Calculated properties

Compound  Space group  Case  Method  Remark  Result
BaGeTeO6  P312  Al on Ge's site  r²SCAN with HSE06 band edges  further charges may be stable  ZPL of the conduction-band-to-defect transition (initial charge state 0) 3.10 eV; Franck-Condon shift dFC for capture of an electron by a center of charge 0 1.65 eV; average phonon energy ⟨ħω⟩ for electron trapping at a defect of charge 0 67 meV; lower bound to the Huang-Rhys S factor for electron capture at a centre in charge state 0 24.6; classical ΔEb for nonradiative electron capture at charge 0 0.32 eV; luminescence peak if a centre of charge 0 captures an electron radiatively 1.46 eV
Sr4SbAsO  I4mm  F(O) center, under the most favorable growth conditions for the defect  r²SCAN+rVV10 with HSE06 band edges  further charges may be stable  defect formation energy at the valence band maximum (q = +1) -1.18 eV; defect formation energy at the valence band maximum (q = 0) 0.55 eV
Ba6Pt3Bi  P21/m  -  DFT (r2SCAN)  -  average partial charge on barium by Bader partitioning 1.15 e; average partial charge on platinum by Bader partitioning -1.71 e; average partial charge on bismuth by Bader partitioning -1.74 e
Fe5Pd7  C2/m  -  DFT (r2SCAN)  -  computed band gap 0.0 eV
I41md NbAs(001)/Pm-3m TmTl(100) stack  -  -  r²SCAN+rVV10  -  closest atomic contact across the interface 2.92 Å
NaGaTeO5  C2/c  -  r²SCANh  -  atomic volume 12 Å³ per atom
AcPt3Zn2  P6/mmm  -  DFT (r2SCAN)  -  Re(ε) at 633 nm -3.1; imaginary part of the dielectric constant at a wavelength of 633 nm 17
Zr6AlSn  P4/mmm  -  DFT (PBEsol)  -  intrinsic resistivity at 300 K 61 μΩ·cm
Ca2GeS4  Pnma  -  r²SCAN+rVV10  -  ΔHf -1.6 eV/atom
EuZn11  I41/amd  -  DFT (r2SCAN)  -  computed band gap 0.0 eV
MgGe(SO4)3  R3c  -  DFT (r2SCAN)  -  peak center of the strongest Raman line 665 cm-1; area percentage of the strongest Raman peak 19; Raman efficiency (strongest line) 42 ×10⁻⁹ per cm per sr; differential Raman cross section per unit volume summed over all lines 220 ×10⁻⁹ per cm per sr; mean optical dielectric constant 2.51
Sb2CrO2S3  I4/mmm  -  DFT (LDA)  doubtful: it includes the strain energy of another functional's geometry  ΔHf -0.8 eV/atom
Mn2GeSe4 olivine  -  -  DFT (r2SCAN)  -  Ge-site Vzz -1.31 ×10²¹ V/m²; asymmetry parameter of the electric field gradient at Ge 0.39; magnitude of the Ge quadrupole coupling constant 6.23 MHz; highest Ge NQR frequency 1.03 MHz
Ni2AuGa  P4/mmm  -  DFT (r2SCAN)  -  magnitude of the Ga quadrupole coupling constant 4.08 MHz; highest Ga NQR frequency 2.04 MHz
NaBaNbSe4  P21/m  -  r²SCAN+rVV10 shifted to the HSE06 gap  -  principal refractive index at 589 nm (27° from a) 2.72; index of refraction along b at a wavelength of 589 nm 2.85; n at 589 nm along the indicatrix axis 45° from the crystallographic c axis 2.87
MnFePt3  C2/c  -  DFT (r2SCAN)  -  product of resistivity and electron mean free path along the least favourable axis 20.6 ×10⁻¹⁶ Ω m²
Fe4Ir  I4/m  -  DFT (r2SCAN)  -  average partial charge on iron by Bader partitioning 0.26 e; average partial charge on iridium by Bader partitioning -1.05 e
Ba4As2S  I-42d  at 300 K  r²SCAN+rVV10  -  Λ_median of heat-carrying phonons 16 nm; median group velocity of heat-carrying phonons 1.7 km/s; median heat-carrier lifetime 7.7 ps
Rb3SbS3  P213  -  r²SCAN+rVV10  -  DOS effective mass md* of the conduction band 4.5 mₑ; effective density of states in the conduction band at 300 K 2.4e+20 per cm³; gap to the next-higher conduction band 0.00 eV; hole effective mass 14 mₑ; hole density-of-states effective mass 17 mₑ; effective density of states at the valence band edge at 300 K 1.8e+21 per cm³